r²SCAN with HSE06 band edges gives the phosphorus self-interstitial (P_i) in chalcopyrite BeGeP2 a unpaired electrons (charge +1) of 0.00, a unpaired electrons (charge 0) of 1 and a unpaired electrons (charge -1) of 0.00. r²SCAN with HSE06 band edges predicts that the oxygen self-interstitial (O_i) in orthorhombic W2O3(PO4)2 (Pnma) has a unpaired electrons (charge +2) of 2, a unpaired electrons (charge +1) of 1, a unpaired electrons (charge 0) of 0.00 and a unpaired electrons (charge -2) of 0.00. r²SCAN with HSE06 band edges gives a lithium-on-zinc substitution (Li_Zn) in monoclinic ZnZrNb2O8 (P2) a unpaired electrons (charge +2) of 1, a unpaired electrons (charge +1) of 0.00, a unpaired electrons (charge 0) of 1 and a unpaired electrons (charge -1) of 0.00. r²SCAN+rVV10 with HSE06 band edges predicts that a tungsten-site vacancy (V_W) in 2H-WSe2 (P63/mmc) has a unpaired electrons (charge 0) of 2, a unpaired electrons (charge -1) of 3, a unpaired electrons (charge -2) of 0.00 and a unpaired electrons (charge -3) of 1.